{"compound": "zirconium(III) nitride", "space_group": "No. 194", "method": "HSE06", "theoretical density [g/cm^3]": 7.35, "experiment": "ZrN (rocksalt, Fm-3m): density 7.3 g/cm³ (X-ray density)"}
{"compound": "CsCoSbCl6", "space_group": "P312", "method": "HSE06", "calculated direct gap Eg^dir [eV]": 3.48, "calculated energy gap including spin-orbit interaction [eV]": 3.46}
{"compound": "C16H16N6O8", "space_group": "No. 5", "method": "r2SCAN+rVV10", "electron density-of-states effective mass [m_0]": 2.4, "effective density of states in the conduction band at 300 K [cm^-3]": 9.3e+19, "gap to the next-higher conduction band [eV]": 0.27, "hole effective mass mp* [m_0]": 2.9, "hole density-of-states effective mass [m_0]": 3.7, "hole effective density of states (Nv) at 300 K [cm^-3]": 1.8e+20}
{"compound": "La3PuO6Cl3", "space_group": "No. 4", "method": "r2SCAN+U", "5d orbital population per La atom (occupied states)": 1.1, "occupied La 5d band centre relative to the VBM [eV]": -2.92, "4f orbital population per La atom (occupied states)": 0.2, "occupied La 4f band centre relative to the VBM [eV]": -1.96, "6d orbital population per Pu atom (occupied states)": 1.5, "occupied Pu 6d band centre relative to the VBM [eV]": -3.59}
{"compound": "CoTe", "space_group": "P63/mmc", "method": "r2SCAN", "bulk modulus B0 [GPa]": 81}
{"compound": "C5H4CaN2O5", "space_group": "No. 14", "method": "r2SCAN+rVV10", "elastic stiffness C44 [GPa]": 40.4, "elastic stiffness C55 [GPa]": 13.0, "elastic stiffness C66 [GPa]": 16.0, "elastic stiffness C15 [GPa]": -3.2, "elastic stiffness C25 [GPa]": 8.1, "elastic stiffness C35 [GPa]": 9.6}
{"compound": "CuSbS3", "space_group": "R-3", "method": "r2SCAN+rVV10", "principal EFG component Vzz at the Cu site [×10²¹ V/m²]": 6.58, "Cu quadrupolar asymmetry parameter ηQ": 0.00, "Cu quadrupolar coupling constant CQ (absolute value) [MHz]": 35.0, "highest NQR transition frequency for Cu [MHz]": 17.5, "principal EFG component Vzz at the Sb site [×10²¹ V/m²]": 0.68, "Sb quadrupolar asymmetry parameter ηQ": 0.00}
{"compound": "ZrAgAl", "space_group": "No. 187", "system": "-1.5% uniaxial deformation along [0001]", "method": "r2SCAN", "mean transverse strain ε_trans [%]": 0.485}
{"compound": "fcc Pd(111)/rhombohedral RbErS2(10-14)", "method": "r2SCAN+rVV10 with HSE06 band edges", "remark": "this method failed a lab check: a barrier's change between two metals on one substrate; 4f levels left out", "n-type Schottky barrier height [eV]": 1.28, "p-type Schottky barrier height [eV]": 1.88}
{"compound": "titanium monosilicide", "space_group": "No. 63", "method": "r2SCAN", "lattice parameter a [angstrom]": 3.510, "unit-cell edge length b [angstrom]": 9.360, "c [angstrom]": 3.592, "theoretical density [g/cm^3]": 4.275, "mean NN distance [angstrom]": 2.465, "experiment": "TiSi (Pnma): density 4.21 g/cm³ (X-ray)"}
{"compound": "(H3O)Cr(H5O2)F5·2H2O", "space_group": "No. 7", "method": "r2SCAN+U+rVV10", "mean atoms-in-molecules (AIM) charge on Cr [e]": 2.08, "mean atoms-in-molecules (AIM) charge on O [e]": -1.26, "mean atoms-in-molecules (AIM) charge on H [e]": 0.66, "mean atoms-in-molecules (AIM) charge on F [e]": -0.75}
{"compound": "CaCoIr", "space_group": "Imma", "method": "r2SCAN", "fractional change in magnetic moment per fractional change in volume": 0.84, "bulk modulus under hydrostatic loading [GPa]": 120}